Computed values

Within PBE0, F on O's site next to a vacancy of Al in α-Al2O3 (space group R-3c) (remark: F_O–v_Al(+3) can rearrange into a lower defect; the host may rearrange around F_O–v_Al(+3); the host may rearrange around F_O–v_Al(+2)) is found to have an ε(+3/+2) − E_v of 0.59 eV.
Al_Si in La3CuSiS7 (space group P63, No. 173) was studied in r²SCAN with HSE06 band edges (remark: further charges may be stable), where its acceptor ionization energy (0/-1) equals 0.45 eV and its E_c − ε(0/-1) equals 2.22 eV.
O_i in Ca3(BO3)2 (space group R-3c, No. 167) was studied in DD-RSH-CAM, where its ε(+1/0) − E_v equals 1.90 eV, its donor ionization energy (+1/0) equals 6.89 eV, its acceptor ionization energy (0/-1) equals 4.34 eV, its E_c − ε(0/-1) equals 4.45 eV, its ε(-1/-2) − E_v equals 4.57 eV and its E_c − ε(-1/-2) equals 4.22 eV.
The F_i–Ga_Zr complex in monoclinic ZrO2 (space group P21/c, No. 14) was studied in r²SCAN (remark: Ga_Zr–F_i(+1) can rearrange into a lower defect; a lower state of Ga_Zr–F_i(+1) may be missing), where its ε(+1/0) − E_v equals -0.04 eV.
Al on Ge's site in Ba2GeSb4S10 (space group P42/mbc) was studied in HSE, where its ε(+1/0) − E_v equals 0.00 eV, its donor ionization energy (+1/0) equals 1.85 eV, its acceptor ionization energy (0/-1) equals 0.03 eV and its E_c − ε(0/-1) equals 1.83 eV.
Sb on Se's site in Nb2Se9 (space group P-1) (site 2i at 0.08 0.84 0.17) was studied in DD-RSH-CAM, where its acceptor ionization energy (0/-1) equals 0.75 eV and its E_c − ε(0/-1) equals 0.89 eV.
Within DD-RSH-CAM, V_N in gamma-Ge3N4 (space group Fd-3m, No. 227) is found to have an acceptor ionization energy (0/-1) of 3.24 eV and an E_c − ε(0/-1) of 0.59 eV.
Ti_Al in AlSb was studied in r²SCAN+rVV10 with HSE06 band edges, where its ε(+1/0) − E_v equals 0.45 eV, its donor ionization energy (+1/0) equals 1.32 eV, its acceptor ionization energy (0/-1) equals 1.04 eV and its E_c − ε(0/-1) equals 0.72 eV.